Simulation summary

Calculations on C$_{16}$H$_{24}$Br$_{4}$CuN$_{2}$ (C2) with rVV10 yield a volume of the unit cell of 1042 Å³ and a number of formula units Z of 2.
With r2SCAN meta-GGA, we obtain for WP2 (C2/m) a volume of the unit cell of 176.5 Å³ and a number of formula units Z of 4.
With revTPSS, we obtain for Mo2C (Pbcn) a volume of the unit cell of 147.5 Å³ and a number of atoms in the cell of 12.
Calculations on NaAsS$_{2}$ (P2$_{1}$/c) with revPBE (remark: it relaxed far from the starting structure) yield a volume of the unit cell (Z = 4) of 432.5 Å³.
With MACE-MPA-0 (machine-learned potential), we obtain for Ba$_{3}$HfTiO$_{7}$ (I4mm) a volume of the unit cell (24 atoms) of 371.2 Å³.
With rev-vdW-DF2, we obtain for PbTe$_{2}$ (Pa$\bar{3}$) a volume of the unit cell of 474.9 Å³ and a number of formula units Z of 4.
Calculations on ZrSi$_{4}$C$_{5}$ (P3m1) with GGA-PBEsol yield a volume of the unit cell of 114.1 Å³ and a number of formula units Z of 1.
Calculations on SnPb2TeO4Br2 (Amm2) with r²SCAN+SOC yield a volume of the unit cell (20 atoms) of 407.1 Å³.
Calculations on Cs$_{2}$CaYbF$_{6}$ (Fm$\bar{3}$m) with GGA-PBE yield a volume of the unit cell of 790.8 Å³, a number of formula units Z of 4 and a volume per atom of 19.77 Å³.
With r2SCAN meta-GGA, we obtain for AcScPd$_{2}$Ga$_{2}$ (P$\bar{3}$m1) a volume of the unit cell of 125.8 Å³, a number of atoms in the cell of 6 and a volume per atom of 20.96 Å³.
With GGA-PBEsol, we obtain for sinoite (Si$_{2}$N$_{2}$O) a volume of the unit cell (20 atoms) of 239.0 Å³.
With PET-OMat-S (machine-learned potential), we obtain for InAlPSb (P-4m2) a volume of the unit cell (8 atoms) of 224.3 Å³ and a volume per atom of 28.03 Å³.
With r²SCAN+rVV10, we obtain for C$_{3}$H$_{15}$Cl$_{3}$MnNO$_{3}$P (P2$_{1}$) a volume of the unit cell of 548.6 Å³, a number of formula units Z of 2 and a volume per atom of 10.16 Å³.
With r2SCAN meta-GGA, we obtain for LaMgRhSi$_{2}$ (I$\bar{4}$m2) a volume of the unit cell (Z = 2) of 188.5 Å³ and a volume per atom of 18.85 Å³.
With GGA-PBEsol, we obtain for W3Zr2Si4 (C2/m) a volume of the unit cell (Z = 2) of 280.3 Å³.
With HISS, we obtain for Hf$_{2}$Ti$_{2}$Cu$_{3}$ (P3m1) a volume of the unit cell of 113.2 Å³ and a number of atoms in the cell of 7.
With r2SCAN meta-GGA, we obtain for Pd$_{6}$Ag$_{3}$Sb (P2$_{1}$/m) a volume of the unit cell (Z = 2) of 325.2 Å³.
Calculations on ZrNb$_{3}$V$_{7}$Mo (R3m) with r2SCAN meta-GGA yield a volume of the unit cell (hexagonal axes, 36 atoms) of 563.0 Å³ and a volume per atom of 15.64 Å³.
With r²SCAN+rVV10, we obtain for Hf$_{3}$SiO$_{8}$ (I$\bar{4}$2m) a volume of the unit cell (Z = 2) of 251.5 Å³.
Calculations on Mg$_{2}$GdPd (I4/mmm) with r2SCAN meta-GGA yield a volume of the unit cell of 165.0 Å³ and a number of formula units Z of 2.
Calculations on nickeline (NiAs) (P6$_{3}$/mmc) with SevenNet-0 (machine-learned potential) yield a volume of the unit cell of 57.77 Å³, a number of atoms in the cell of 4 and a volume per atom of 14.44 Å³.
With GGA-PBEsol, we obtain for Na$_{2}$LaBiSe$_{4}$ (P2/m) a volume of the unit cell of 216.4 Å³ and a number of atoms in the cell of 8.
With PET-MAD-S 1.6 (machine-learned potential), we obtain for LaAgTe (P4/nmm) a volume of the unit cell of 180.4 Å³, a number of atoms in the cell of 6 and a volume per atom of 30.07 Å³.
With HSE06 hybrid DFT, we obtain for Cu$_{4}$Mg$_{2}$HfTiO$_{8}$ (C2) a volume of the unit cell (32 atoms) of 383.7 Å³ and a volume per atom of 11.99 Å³.